Formula & Space group & Method & Remark & Magnetic moment [μB/formula unit] \\
\hline
Ti₂TcAl intermetallic & Fm-3m & r²SCAN & - & 0.00 \\
K2PtH3 & Cmmm & r²SCAN & - & 0.00 \\
La₄Zn₂O (lanthanum zinc oxide) & I4/mmm & r2SCAN+rVV10 & - & 0.00 \\
VBeB₂ (vanadium beryllium boride) & Cmcm & r²SCAN & - & 0.00 \\
RaSrMg₂Se₄ (radium strontium magnesium selenide) & Cm & PBEsol & - & 0.00 \\
Cs₆ZrTeF₈ & Fm-3m & r2SCAN+rVV10 & - & 0.00 \\
Sc₄B (scandium boride) & Cmcm & r²SCAN & - & 0.00 \\
NiNbO₄ (nickel niobium oxide) & P2/c & r2SCAN+rVV10 & - & 1.00 \\
Mg10Ni5Sc4O21 & C2/m & HSE06 & - & 0.00 \\
Co₂Al₂Cu intermetallic & R3m & r²SCAN & another spin order may be lower & 2.90 \\
Ba2CoWO6 & Fm-3m & revPBE+D3 & in its own antiferromagnetic order & 0.00 \\
NbFe₂Pd₈ intermetallic & C2/m & r²SCAN & another spin order may be lower & 7.65 \\